DFT results

GGA-PBEsol predicts that BAl3N3P (Amm2, orthorhombic) has a unit-cell volume (Z = 2) of 177.8 Å³. rVV10 gives Cr7C3 (Pnma) a unit cell volume (40 atoms) of 381.6 Å³. HSE predicts that HgGaSbSe (R3m, rhombohedral) has a cell volume (hexagonal axes, Z = 3) of 349.4 Å³. r²SCAN gives CuAl3 (Pm-3n, cubic) a unit-cell volume of 118.6 Å³ and a number of atoms in the cell of 8. MACE-MPA-0 (machine-learned potential) predicts that orthorhombic trichromium dicarbide has a conventional cell volume of 171.1 Å³, a number of atoms in the cell of 20 and a volume per atom of 8.557 Å³. r²SCAN predicts that CdHgS2 (P3m1) has a cell volume V of 103.3 Å³ and a number of formula units Z of 1. DFT-LDA gives TlCuZrN2 (P-4m2, tetragonal) a cell volume V of 85.21 Å³, a number of atoms in the cell of 5 and a volume per atom of 17.04 Å³. r²SCAN predicts that Pt3Sb (I4/mmm, tetragonal) has a cell volume V of 269.1 Å³ and a number of formula units Z of 4. r²SCAN predicts that SrIr3Sn2 (P6/mmm) has a unit-cell volume of 122.0 Å³ and a number of formula units Z of 1. AM05 predicts that rock-salt lead monoselenide has a cell volume V (8 atoms) of 229.8 Å³. DFT-LDA predicts that LiTiO2 (R-3m, rhombohedral) has a cell volume V (hexagonal axes, 12 atoms) of 127.0 Å³. PET-OMat-S (machine-learned potential) gives HfZrTaN3 (P3m1, trigonal) a cell volume of 68.95 Å³ and a number of atoms in the cell of 6. GGA-PBEsol predicts that ordered CoGe0.5Si0.5 (P21, monoclinic) has a volume of the conventional unit cell (8 atoms) of 89.85 Å³. revPBE+D3(BJ) gives Sr (Fm-3m) a unit cell volume (4 atoms) of 212.4 Å³. GGA-PBEsol predicts that GaAlBAs3 (P3m1, trigonal) has a cell volume V of 117.8 Å³ and a number of atoms in the cell of 6. vdW-DF-cx predicts that ScInS3 (Cmc21, orthorhombic) has a unit-cell volume of 458.6 Å³ and a number of formula units Z of 4. r²SCAN gives CaCoP (P213, cubic) a volume of the unit cell (Z = 4) of 208.2 Å³. r2SCAN+D3(BJ) predicts that Sb2Te3 (diantimony tritelluride) (Immm, orthorhombic) has a volume of the unit cell of 619.2 Å³ and a number of atoms in the cell of 20. r²SCAN gives K2AcNb2O7 (I4/mmm, tetragonal) a cell volume (24 atoms) of 354.2 Å³. HSE predicts that CaAuC2 (Amm2, orthorhombic) has a volume of the unit cell of 122.1 Å³, a number of formula units Z of 2 and a volume per atom of 15.26 Å³. GGA-PBE gives NiP (nickel monophosphide) (Fm-3m, cubic) a volume of the conventional unit cell of 1044 Å³ and a number of atoms in the cell of 64. r²SCAN predicts that ordered CsGe0.75Si0.25 (P-43n, cubic) has a unit cell volume of 2589 Å³ and a number of atoms in the cell of 64. r²SCAN gives Ti2AlC (P63/mmc, hexagonal) a unit cell volume (Z = 4) of 222.2 Å³. GGA-PBE predicts that Ta2Ru3Ni3 (Pmmm, orthorhombic) has a volume of the conventional unit cell (8 atoms) of 109.0 Å³. r2SCAN+D3(BJ) predicts that AgSb2F12 (P-1) has a unit cell volume of 210.9 Å³ and a number of formula units Z of 1. HSE gives GaAl3As2Bi2 (Cm, monoclinic) a unit-cell volume of 433.2 Å³, a number of formula units Z of 2 and a volume per atom of 27.07 Å³. r2SCAN+U gives CoSO4 (Cmcm) a volume of the unit cell (24 atoms) of 268.1 Å³. r²SCAN gives Hf4TiN5 (R-3m) a unit-cell volume (hexagonal axes) of 336.0 Å³, a number of formula units Z of 3 and a volume per atom of 11.20 Å³. r2SCAN+rVV10 gives NiIBr (I4/m, tetragonal) a volume of the conventional unit cell of 666.0 Å³ and a number of formula units Z of 8. r²SCAN gives CdHgZn5S7 (R3m) a volume of the unit cell (hexagonal axes, Z = 3) of 889.8 Å³. AM05+U predicts that CsRbMnI6 (F-43m, cubic) has a conventional cell volume (Z = 4) of 1488 Å³. PET-OMat-S (machine-learned potential) gives Ni2BiAsP2 (P21, monoclinic) a unit cell volume (12 atoms) of 199.6 Å³.